Calculated properties

r2SCAN+rVV10 predicts that Ag$_{2}$PbSe$_{3}$ [Cc] has a net magnetic moment of 0.00 μB per atom.
r²SCAN gives Ge$_{2}$PdSn$_{3}$Y$_{3}$ [P$\bar{6}$2m] a states at Fermi level with spin-orbit coupling of 0.52 per eV per atom.
r²SCAN gives a substitutionally disordered alloy of BeTe$_{0.631}$Se$_{0.369}$ [F$\bar{4}$3m] a mixing energy of 31.8 meV/atom, an interaction parameter of 0.273 eV per shared site, a density of 4.79 g/cm³ and a volume above Vegard's law of 0.1 %.
r²SCAN gives Cl$_{3}$O$_{7}$Pr$_{3}$Si$_{2}$ [P2$_{1}$] a distance to the next valence band of 0.00 eV.
r2SCAN+U predicts that CoHf$_{2}$O$_{5}$ [Cmc2$_{1}$] has a volume of 13.4 Å³ per atom.
r²SCAN predicts that Ti3V3Pt2 [R32] (remark: metallic, and in good metals electrons carry most of the heat) has a bulk over shear modulus of 1.92, a longitudinal sound speed of 5.68 km/s, a transverse sound speed of 3.15 km/s, a mean sound speed of 3.51 km/s, a Debye temperature of 426 K and a minimum lattice thermal conductivity of 1.1 W/(m K).
r2SCAN+rVV10 gives Cs5Nb2S4Cl9 [Immm] an elastic constant (C11) of 33.1 GPa, an elastic constant (C12) of 9.1 GPa, an elastic constant (C13) of 8.7 GPa, an elastic constant (C22) of 30.1 GPa, an elastic constant (C23) of 17.4 GPa and an elastic constant (C33) of 34.8 GPa.
r²SCAN gives AlMn$_{3}$Ti$_{4}$ [P4/mmm] a density of 5.59 g/cm³.
the Boltzmann equation for a metal (on r2SCAN's electron-phonon coupling, with PBEsol's spin-orbit correction) predicts that Ir$_{2}$MgSc$_{3}$ [P$\bar{3}$m1] (spin-orbit: if heavy) has a phonon-limited resistivity at 300 K of 17.53 μΩ cm, a phonon-limited resistivity at 300 K along the best direction in r2SCAN, with any correction for spin-orbit coupling of 16.10 μΩ cm, a ratio of the highest to the lowest resistivity by direction in r2SCAN, with any correction for spin-orbit coupling of 1.33, a mean free path of electrons at 300 K in r2SCAN, with any correction for spin-orbit coupling of 13.2 nm, a Drude lifetime of the electrons at 300 K in r2SCAN, with any correction for spin-orbit coupling of 26.4 fs and a resistivity at 300 K of a square wire 8 nm wide in r2SCAN, with any correction for spin-orbit coupling of 38.7 μΩ cm.
r²SCAN gives La$_{3}$O$_{6}$Sn(0001) surface [R$\bar{3}$] (outermost layer half a layer of Sn, subsurface 3 O) an empty surface states below conduction bottom of 0.25 eV and a tensile surface stress averaged over directions of 1.2 N/m.
PBEsol predicts that SrAl12 [I4/mmm] has a density of states within about 0.4 eV of the Fermi level of 0.427 states/eV per atom.
r2SCAN+U predicts that AsCoO$_{4}$ [I4$_{1}$md] has an elastic constant (C11) of 529 GPa, an elastic constant (C12) of 5.1 GPa, an elastic constant (C13) of 146 GPa, an elastic constant (C33) of 626 GPa, an elastic constant (C44) of 173 GPa and an elastic constant (C66) of 24.2 GPa.
r²SCAN predicts that La2NiCuCd4 [Amm2] has a plasma frequency of 3.03 eV, a rms Fermi velocity of 4.69 ×10⁵ m/s, a resistivity times mean free path of 26.4 ×10⁻¹⁶ Ω m², a lowest plasma frequency of 1.74 eV, a highest plasma frequency of 3.68 eV and a resistivity times mean free path along best axis of 18.8 ×10⁻¹⁶ Ω m².
r²SCAN predicts that Cu$_{4}$Ni$_{2}$P$_{6}$Sr$_{3}$ [Immm] has a field gradient Vzz (Ni) of 1.52 ×10²¹ V/m², a field gradient's asymmetry (Ni) of 0.17, a quadrupole coupling size (Ni) of 5.96 MHz, a highest NQR line (Ni) of 3.00 MHz, a field gradient Vzz (Cu) of 1.85 ×10²¹ V/m² and a field gradient's asymmetry (Cu) of 0.34.
r2SCAN with spin–orbit coupling predicts that holes in the valence band of BO$_{3}$Y [Cmcm] has a highest power factor over relaxation time (300 K) of 19 ×10¹⁰ W/(m K² s), a highest power factor over relaxation time (600 K) of 31 ×10¹⁰ W/(m K² s) and a highest power factor over relaxation time (900 K) of 35 ×10¹⁰ W/(m K² s).
r²SCAN gives MoV$_{4}$W$_{4}$ [I4/mmm] a reflectance (450 nm) of 56 %, a reflectance (550 nm) of 56 %, a reflectance (633 nm) of 59 % and a reflectance (650 nm) of 60 %.
r²SCAN predicts that Ru$_{3}$Si$_{7}$Y [R$\bar{3}$c] has a volume of 15.1 Å³ per atom.
r²SCAN gives Ti2Cr4Ga3C3 [C2/c] a calculated band gap of 0.00 eV.
PBEsol predicts that MoP$_{8}$Ta$_{6}$Ti [Cmm2] has a net magnetic moment of 0.00 μB per atom.
r²SCAN gives Ba$_{3}$Ga$_{4}$Zn$_{2}$ [Cmmm] a net magnetic moment of 0.00 μB per atom.
r²SCAN gives Ga$_{6}$Gd$_{2}$Tc [Fm$\bar{3}$m] a unscreened plasma energy of free electrons of 4.13 eV, a lowest plasmon of 14.54 eV, a sunlight absorbed by an opaque piece of 49 %, a daylight through a 10 nm film of 23 % and a mean interband ε2 from 800 to 2500 nm of 22.
HSE06 with spin–orbit coupling predicts that holes in the valence band of AlCsH$_{8}$N$_{4}$ [P4/n] (remark: The holes are so heavy that they may hop rather than move in bands, which the calculation assumes) has a highest power factor over relaxation time (300 K) of 14 ×10¹⁰ W/(m K² s), a highest power factor over relaxation time (600 K) of 15 ×10¹⁰ W/(m K² s) and a highest power factor over relaxation time (900 K) of 14 ×10¹⁰ W/(m K² s).
r²SCAN gives NbP$_{2}$(20$\bar{1}$) surface [C2/m] (outermost layer P, subsurface P and Nb) an outer atoms move out from slab middle (P) of -0.06 Å.
r2SCAN with spin–orbit coupling gives holes in the valence band of NaCl-type LaP (remark: The undoped crystal's own electrons and holes change the coefficient by 10 μV/K or more up to 10¹⁹ per cm³ at 300 K, up to 10²⁰ at 600 K and up to 10²⁰ at 900 K, and the second set's often at heavier doping and lower temperature too. Those values, of which some even have their sign reversed, hang on the gap, and on giving electrons and holes the same relaxation time. r2SCAN usually makes a gap too narrow. HSE06 gives these bands a gap of 0.07 eV) a Seebeck coefficient at 300 K (doping 1e+18 per cm³) of -92 μV/K, a Seebeck coefficient at 300 K (doping 1e+19 per cm³) of 105 μV/K, a Seebeck coefficient at 300 K (doping 1e+20 per cm³) of 124 μV/K and a Seebeck coefficient at 300 K (doping 1e+21 per cm³) of 65 μV/K.